DFT results

Compound & Space group & Case & Theory & Remark & Result \\
\hline
Al on AlSb(001) & - & - & r2SCAN meta-GGA & - & interfacial energy σ 1.03 J m-2 \\
BaSr2Mg2In2 & R-3m & - & r2SCAN meta-GGA & - & electric field gradient V$_{zz}$ at Ba -1.46 ×10²¹ V/m²; EFG asymmetry parameter η at the Ba site 0.00; magnitude of e²qQ/h at the Ba site 8.34 MHz; highest ν$_{NQR}$(Ba) 4.17 MHz; electric field gradient V$_{zz}$ at Sr 1.58 ×10²¹ V/m²; EFG asymmetry parameter η at the Sr site 0.00 \\
SrMg3Pt & P21/m & - & r2SCAN meta-GGA & - & second-order elastic constant C$_{44}$ 6.6 GPa; second-order elastic constant C$_{55}$ 20.6 GPa; second-order elastic constant C$_{66}$ 15.5 GPa; second-order elastic constant C$_{15}$ 0.5 GPa; second-order elastic constant C$_{25}$ 2.2 GPa; second-order elastic constant C$_{35}$ -2.1 GPa \\
TaLi$_3$O$_4$ & P2/c & 300 K & r2SCAN meta-GGA & - & third-order force as a percentage of the second-order force for classical thermal displacements 16; four-phonon percentage of the total scattering rate of heat-carrying phonons 11; coherences' conductivity κ$_C$ as a percentage of total lattice thermal conductivity 17 \\
Mg5InAl & P4/mmm & - & DFT (PBEsol) & - & Voigt–Reuss–Hill shear modulus 18.32 GPa; VRH-averaged elastic modulus E 47.70 GPa; C$_{11}$ 68.58 GPa; C$_{12}$ 17.78 GPa; C$_{13}$ 33.94 GPa; C$_{33}$ 52.53 GPa \\
bixbyite Sc$_2$O$_3$ & - & migration of the scandium vacancy, 3- charge state & RPA+ on r2SCAN's orbitals & not checked against measurements & migration energy for a single jump over the second-shortest distance (3.26 Å) 2.84 eV \\
Ta2CrWN2 & P21/m & - & SevenNet-0 (machine-learned potential) & - & minimum optical phonon frequency ω$_{min}$ at the Γ point (imaginary modes negative) 64.59 cm^-1 \\
Pd$_2$MgSi & Cmcm & - & r2SCAN meta-GGA & - & density ρ 7.21 g/cm³; E$_{hull}$ (compound itself excluded from the hull) -4 meV atom⁻¹; crystal binding energy relative to isolated atoms 4.33 eV per atom; density of states at the Fermi level 0.28 per eV per atom \\
AlGa$_2$N$_3$ & Imm2 & carbon atom occupying a nitrogen lattice site, 4d site at (0, 0.16, 0.76) & r2SCAN with HSE06 band edges & - & zero-phonon line for electron capture in charge state 0 2.35 eV; Franck-Condon shift d$_{FC}$ for capture of an electron by a center of charge 0 0.56 eV; ⟨ħω⟩ (e⁻ capture, initial q = 0) 70 meV; Huang–Rhys factor S (lower bound, electron capture, q = 0) 8.0; classical CC-diagram barrier to nonradiative electron trapping by a defect of charge 0 1.41 eV; emission maximum assuming radiative electron capture by a center of charge 0 1.78 eV \\
AlGa$_2$Ni$_2$ & P-3m1 & +1% equibiaxial strain in (0001) & PBEsol+DMFT & - & maximum PM-phase persistent d-shell moment 0.029 μ_B; maximum short-time (τ = 0) d-shell moment 0.957 μ_B; quasiparticle mass renormalisation 1.130 \\
ZnS & P3m1 & - & r2SCAN meta-GGA & - & vibrational free energy at 50 K 39 meV atom⁻¹; vibrational free energy at 100 K 36 meV atom⁻¹; vibrational free energy at 200 K 21 meV atom⁻¹; vibrational free energy at 298 K -5 meV atom⁻¹; vibrational free energy at 600 K -125 meV atom⁻¹; vibrational free energy at 1000 K -342 meV atom⁻¹ \\
VTiBa$_2$O$_6$ & I4/mmm & (110) surface plane, TiVO$_4$ termination above Ba$_2$O$_2$, from the bulk band edges & r2SCAN+U & - & surface ionization potential (IP) 5.80 eV \\
4H-SiC & - & sulfur–sulfur complex ($\mathrm{S_{C}}$–$\mathrm{S_{C}}$) & HSE06 hybrid DFT & S_C–S_C(+4) may not be converged & (3+/4+) level relative to the valence band maximum 1.62 eV; (3+/4+) level's depth below the conduction band minimum 1.52 eV \\
AlIr$_2$Sc$_4$ & R-3m & - & r2SCAN meta-GGA & - & V/N 19.2 A^3/atom \\
LiSrMnCl6 & C2 & - & r2SCAN+U+rVV10 & - & Curie point 9.5 K; magnetic ordering temperature in the mean-field approximation 13 K; Curie-Weiss temperature θ$_{CW}$ 13 K; energy width of the spin-wave spectrum 2.9 meV; magnon stiffness constant D 11 meV Å²; exchange stiffness 0.08 pJ/m \\
ReLi$_2$Br$_6$ & P-31m & nanosheet, layer number N = 1 & rVV10 & not the ground state & cleavage energy 0.25 J m-2 \\